First-principles data

Formula & Space group & Functional & Result \\
\hline
La4SnGeO & Cmcm & r²SCAN & plasma frequency 2.00 eV; rms Fermi velocity 2.41 ×10⁵ m/s; resistivity times mean free path 33.2 ×10⁻¹⁶ Ω m²; lowest plasma frequency 1.69 eV; highest plasma frequency 2.21 eV; resistivity times mean free path along best axis 27.3 ×10⁻¹⁶ Ω m² \\
PdSiP & C2/m & r²SCAN & plasma frequency 1.92 eV; rms Fermi velocity 5.41 ×10⁵ m/s; resistivity times mean free path 81.0 ×10⁻¹⁶ Ω m²; lowest plasma frequency 1.37 eV; highest plasma frequency 2.64 eV; resistivity times mean free path along best axis 46.3 ×10⁻¹⁶ Ω m² \\
Y₃Cu₂Zn & P-3m1 & r²SCAN & plasma frequency 3.97 eV; rms Fermi velocity 4.71 ×10⁵ m/s; resistivity times mean free path 15.5 ×10⁻¹⁶ Ω m²; lowest plasma frequency 3.85 eV; highest plasma frequency 4.03 eV; resistivity times mean free path along best axis 15.1 ×10⁻¹⁶ Ω m² \\
La2Ru2Ga & C2/c & r²SCAN & plasma frequency 2.33 eV; rms Fermi velocity 3.41 ×10⁵ m/s; resistivity times mean free path 32.7 ×10⁻¹⁶ Ω m²; lowest plasma frequency 1.71 eV; highest plasma frequency 2.67 eV; resistivity times mean free path along best axis 25.9 ×10⁻¹⁶ Ω m² \\
CoTiRuO₆ & P-31c & r²SCAN+U & plasma frequency 1.14 eV; rms Fermi velocity 1.37 ×10⁵ m/s; resistivity times mean free path 55.1 ×10⁻¹⁶ Ω m²; lowest plasma frequency 0.99 eV; highest plasma frequency 1.40 eV; resistivity times mean free path along best axis 41.6 ×10⁻¹⁶ Ω m² \\
NbRe & Pm-3m & r²SCAN & plasma frequency 5.47 eV; rms Fermi velocity 9.15 ×10⁵ m/s; resistivity times mean free path 15.1 ×10⁻¹⁶ Ω m² \\
MgTi₂CoIr₂Ga₂ & P-4m2 & r²SCAN & plasma frequency 2.37 eV; rms Fermi velocity 2.57 ×10⁵ m/s; resistivity times mean free path 24.2 ×10⁻¹⁶ Ω m²; lowest plasma frequency 2.30 eV; highest plasma frequency 2.40 eV; resistivity times mean free path along best axis 23.2 ×10⁻¹⁶ Ω m² \\
Mg₄Pt₇Ge₆ & Im-3m & r²SCAN & plasma frequency 2.91 eV; rms Fermi velocity 4.55 ×10⁵ m/s; resistivity times mean free path 28.6 ×10⁻¹⁶ Ω m² \\
Ti₆Sn₂P & P-62m & r²SCAN & plasma frequency 2.39 eV; rms Fermi velocity 2.35 ×10⁵ m/s; resistivity times mean free path 22.7 ×10⁻¹⁶ Ω m²; lowest plasma frequency 1.61 eV; highest plasma frequency 3.45 eV; resistivity times mean free path along best axis 11.7 ×10⁻¹⁶ Ω m² \\
La₂CuAu & Pmc2₁ & r²SCAN & plasma frequency 2.36 eV; rms Fermi velocity 3.34 ×10⁵ m/s; resistivity times mean free path 32.9 ×10⁻¹⁶ Ω m²; lowest plasma frequency 2.08 eV; highest plasma frequency 2.54 eV; resistivity times mean free path along best axis 31.4 ×10⁻¹⁶ Ω m² \\
TiIrO₄ & Cmmm & r²SCAN & plasma frequency 3.01 eV; rms Fermi velocity 3.10 ×10⁵ m/s; resistivity times mean free path 17.4 ×10⁻¹⁶ Ω m²; lowest plasma frequency 2.85 eV; highest plasma frequency 3.17 eV; resistivity times mean free path along best axis 16.4 ×10⁻¹⁶ Ω m² \\
BiU₂N₂ & I4/mmm & r²SCAN & plasma frequency 1.77 eV; rms Fermi velocity 2.07 ×10⁵ m/s; resistivity times mean free path 36.1 ×10⁻¹⁶ Ω m²; lowest plasma frequency 1.20 eV; highest plasma frequency 2.00 eV; resistivity times mean free path along best axis 29.8 ×10⁻¹⁶ Ω m² \\
Hf₂TiNi₃PdAs₄ & Pm & r²SCAN & plasma frequency 1.10 eV; rms Fermi velocity 2.30 ×10⁵ m/s; resistivity times mean free path 104 ×10⁻¹⁶ Ω m²; lowest plasma frequency 0.92 eV; highest plasma frequency 1.21 eV; resistivity times mean free path along best axis 85.2 ×10⁻¹⁶ Ω m² \\
Sr₂MnSbSe₅ & Cmc2₁ & r²SCAN+rVV10 & plasma frequency 1.26 eV; rms Fermi velocity 2.08 ×10⁵ m/s; resistivity times mean free path 69.0 ×10⁻¹⁶ Ω m²; lowest plasma frequency 0.64 eV; highest plasma frequency 1.67 eV; resistivity times mean free path along best axis 40.0 ×10⁻¹⁶ Ω m² \\
HoNiAl₄ & Cmcm & r²SCAN & plasma frequency 4.44 eV; rms Fermi velocity 6.17 ×10⁵ m/s; resistivity times mean free path 16.6 ×10⁻¹⁶ Ω m²; lowest plasma frequency 2.91 eV; highest plasma frequency 5.22 eV; resistivity times mean free path along best axis 12.2 ×10⁻¹⁶ Ω m² \\
Fe5Co3 & P4/mmm & r²SCAN & plasma frequency 6.16 eV; rms Fermi velocity 7.90 ×10⁵ m/s; resistivity times mean free path 12.8 ×10⁻¹⁶ Ω m²; lowest plasma frequency 6.13 eV; highest plasma frequency 6.22 eV; resistivity times mean free path along best axis 11.5 ×10⁻¹⁶ Ω m² \\
Y₈Zn₂S & C2/m & r²SCAN & plasma frequency 1.74 eV; rms Fermi velocity 2.56 ×10⁵ m/s; resistivity times mean free path 46.6 ×10⁻¹⁶ Ω m²; lowest plasma frequency 0.65 eV; highest plasma frequency 2.77 eV; resistivity times mean free path along best axis 20.3 ×10⁻¹⁶ Ω m² \\
La₂RhPt₉ & Cmmm & r²SCAN & plasma frequency 4.41 eV; rms Fermi velocity 4.42 ×10⁵ m/s; resistivity times mean free path 11.9 ×10⁻¹⁶ Ω m²; lowest plasma frequency 3.83 eV; highest plasma frequency 5.30 eV; resistivity times mean free path along best axis 8.09 ×10⁻¹⁶ Ω m² \\
NbFeRu₂ & Fm-3m & r²SCAN & plasma frequency 4.08 eV; rms Fermi velocity 5.90 ×10⁵ m/s; resistivity times mean free path 18.3 ×10⁻¹⁶ Ω m²; spin polarisation of current -21 % \\
LaCo₂PN & Cmcm & r²SCAN & plasma frequency 2.44 eV; rms Fermi velocity 2.27 ×10⁵ m/s; resistivity times mean free path 20.7 ×10⁻¹⁶ Ω m²; lowest plasma frequency 1.85 eV; highest plasma frequency 2.99 eV; resistivity times mean free path along best axis 16.1 ×10⁻¹⁶ Ω m² \\
Ag₆Zn₆In & P6/mmm & r²SCAN & plasma frequency 5.89 eV; rms Fermi velocity 10.2 ×10⁵ m/s; resistivity times mean free path 15.3 ×10⁻¹⁶ Ω m²; lowest plasma frequency 5.65 eV; highest plasma frequency 6.34 eV; resistivity times mean free path along best axis 13.8 ×10⁻¹⁶ Ω m² \\
Ag₂Zn & P-62m & r²SCAN & plasma frequency 7.40 eV; rms Fermi velocity 11.5 ×10⁵ m/s; resistivity times mean free path 11.0 ×10⁻¹⁶ Ω m²; lowest plasma frequency 7.17 eV; highest plasma frequency 7.51 eV; resistivity times mean free path along best axis 10.9 ×10⁻¹⁶ Ω m² \\
Dy3Pd2Ga9 & Immm & r²SCAN & plasma frequency 2.79 eV; rms Fermi velocity 5.59 ×10⁵ m/s; resistivity times mean free path 38.9 ×10⁻¹⁶ Ω m²; lowest plasma frequency 2.54 eV; highest plasma frequency 3.09 eV; resistivity times mean free path along best axis 32.2 ×10⁻¹⁶ Ω m² \\
Sc₂CuAu₃ & P4mm & r²SCAN & plasma frequency 4.27 eV; rms Fermi velocity 6.26 ×10⁵ m/s; resistivity times mean free path 17.7 ×10⁻¹⁶ Ω m²; lowest plasma frequency 3.33 eV; highest plasma frequency 4.67 eV; resistivity times mean free path along best axis 15.1 ×10⁻¹⁶ Ω m² \\
CoPt₃ & Pmmm & r²SCAN & plasma frequency 6.12 eV; rms Fermi velocity 4.91 ×10⁵ m/s; resistivity times mean free path 7.45 ×10⁻¹⁶ Ω m²; lowest plasma frequency 5.00 eV; highest plasma frequency 7.22 eV; resistivity times mean free path along best axis 5.52 ×10⁻¹⁶ Ω m² \\
Sr₂Au₇Ga₂ & C2/m & r²SCAN & plasma frequency 4.89 eV; rms Fermi velocity 7.11 ×10⁵ m/s; resistivity times mean free path 16.3 ×10⁻¹⁶ Ω m²; lowest plasma frequency 3.23 eV; highest plasma frequency 5.74 eV; resistivity times mean free path along best axis 12.3 ×10⁻¹⁶ Ω m² \\
Sr₂NiPt₄Ga₃ & P-4m2 & r²SCAN & plasma frequency 3.20 eV; rms Fermi velocity 3.97 ×10⁵ m/s; resistivity times mean free path 21.4 ×10⁻¹⁶ Ω m²; lowest plasma frequency 2.72 eV; highest plasma frequency 3.42 eV; resistivity times mean free path along best axis 18.7 ×10⁻¹⁶ Ω m² \\
Zr₃Pd₄P₄ & Pm & r²SCAN & plasma frequency 1.20 eV; rms Fermi velocity 2.87 ×10⁵ m/s; resistivity times mean free path 107 ×10⁻¹⁶ Ω m²; lowest plasma frequency 0.99 eV; highest plasma frequency 1.44 eV; resistivity times mean free path along best axis 84.7 ×10⁻¹⁶ Ω m² \\
Ba₂BiSbTe₅ & Cmc2₁ & r²SCAN+rVV10 & plasma frequency 0.87 eV; rms Fermi velocity 3.67 ×10⁵ m/s; resistivity times mean free path 253 ×10⁻¹⁶ Ω m²; lowest plasma frequency 0.51 eV; highest plasma frequency 1.05 eV; resistivity times mean free path along best axis 188 ×10⁻¹⁶ Ω m² \\
ScNiGa3 & Pnma & r²SCAN & plasma frequency 3.58 eV; rms Fermi velocity 4.46 ×10⁵ m/s; resistivity times mean free path 17.9 ×10⁻¹⁶ Ω m²; lowest plasma frequency 2.33 eV; highest plasma frequency 4.94 eV; resistivity times mean free path along best axis 9.79 ×10⁻¹⁶ Ω m² \\
Ba₂Pt₄SnSb₃ & P-4m2 & r²SCAN & plasma frequency 4.19 eV; rms Fermi velocity 5.75 ×10⁵ m/s; resistivity times mean free path 17.1 ×10⁻¹⁶ Ω m²; lowest plasma frequency 2.57 eV; highest plasma frequency 4.80 eV; resistivity times mean free path along best axis 13.4 ×10⁻¹⁶ Ω m² \\
Ta₄AlGe & P4/mcc & r²SCAN & plasma frequency 3.47 eV; rms Fermi velocity 3.88 ×10⁵ m/s; resistivity times mean free path 16.7 ×10⁻¹⁶ Ω m²; lowest plasma frequency 2.47 eV; highest plasma frequency 4.88 eV; resistivity times mean free path along best axis 8.88 ×10⁻¹⁶ Ω m² \\